First-principles data

monoclinic Ba₄AuBi₂As₂ [C2/m] was studied in r2SCAN+rVV10, where its bare plasma frequency ω_pl equals 1.73 eV, its rms Fermi velocity ⟨v_F²⟩^(1/2) equals 6.75 ×10⁵ m/s, its electrical resistivity times electron MFP equals 112 ×10⁻¹⁶ Ω m², its smallest principal plasma frequency equals 0.22 eV, its maximum plasma frequency equals 2.95 eV and its figure of merit ρλ along the optimal transport axis equals 38.7 ×10⁻¹⁶ Ω m². trigonal Ti₄Ga₂CO [P3̄m1] was studied in r²SCAN, where its bare plasma frequency ω_pl equals 2.72 eV, its rms Fermi velocity ⟨v_F²⟩^(1/2) equals 3.14 ×10⁵ m/s, its electrical resistivity times electron MFP equals 21.9 ×10⁻¹⁶ Ω m², its smallest principal plasma frequency equals 1.43 eV, its maximum plasma frequency equals 3.18 eV and its figure of merit ρλ along the optimal transport axis equals 16.1 ×10⁻¹⁶ Ω m². Within r²SCAN, hexagonal Hf₅Sn₃Ge [P6₃/mcm] is found to have a bare plasma frequency ω_pl of 3.05 eV, an rms Fermi velocity ⟨v_F²⟩^(1/2) of 4.27 ×10⁵ m/s, an electrical resistivity times electron MFP of 23.9 ×10⁻¹⁶ Ω m², a smallest principal plasma frequency of 2.49 eV, a maximum plasma frequency of 3.94 eV and a figure of merit ρλ along the optimal transport axis of 15.8 ×10⁻¹⁶ Ω m². Within r²SCAN, tetragonal Sc₂Mg₂Rh [I4/mmm] is found to have a bare plasma frequency ω_pl of 3.88 eV, an rms Fermi velocity ⟨v_F²⟩^(1/2) of 4.66 ×10⁵ m/s, an electrical resistivity times electron MFP of 16.8 ×10⁻¹⁶ Ω m², a smallest principal plasma frequency of 2.85 eV, a maximum plasma frequency of 4.30 eV and a figure of merit ρλ along the optimal transport axis of 14.4 ×10⁻¹⁶ Ω m². Within r²SCAN, tetragonal BaSrTi₂OSe₂F₂ [I4mm] is found to have a bare plasma frequency ω_pl of 1.58 eV, an rms Fermi velocity ⟨v_F²⟩^(1/2) of 3.12 ×10⁵ m/s, an electrical resistivity times electron MFP of 65.4 ×10⁻¹⁶ Ω m², a smallest principal plasma frequency of 0.14 eV, a maximum plasma frequency of 1.93 eV and a figure of merit ρλ along the optimal transport axis of 43.8 ×10⁻¹⁶ Ω m². tetragonal Ti₂CuZn [P4/mmm] was studied in r²SCAN, where its bare plasma frequency ω_pl equals 5.26 eV, its rms Fermi velocity ⟨v_F²⟩^(1/2) equals 4.77 ×10⁵ m/s, its electrical resistivity times electron MFP equals 8.95 ×10⁻¹⁶ Ω m², its smallest principal plasma frequency equals 4.99 eV, its maximum plasma frequency equals 5.39 eV and its figure of merit ρλ along the optimal transport axis equals 8.32 ×10⁻¹⁶ Ω m². monoclinic Y₂CoSn₂ [C2/m] was studied in r²SCAN, where its bare plasma frequency ω_pl equals 1.76 eV, its rms Fermi velocity ⟨v_F²⟩^(1/2) equals 2.58 ×10⁵ m/s, its electrical resistivity times electron MFP equals 43.7 ×10⁻¹⁶ Ω m², its smallest principal plasma frequency equals 1.53 eV, its maximum plasma frequency equals 2.08 eV and its figure of merit ρλ along the optimal transport axis equals 31.9 ×10⁻¹⁶ Ω m². tetragonal ZrPd₅Sn [P4/mmm] was studied in r²SCAN, where its bare plasma frequency ω_pl equals 2.84 eV, its rms Fermi velocity ⟨v_F²⟩^(1/2) equals 4.50 ×10⁵ m/s, its electrical resistivity times electron MFP equals 32.6 ×10⁻¹⁶ Ω m², its smallest principal plasma frequency equals 2.71 eV, its maximum plasma frequency equals 2.90 eV and its figure of merit ρλ along the optimal transport axis equals 31.2 ×10⁻¹⁶ Ω m².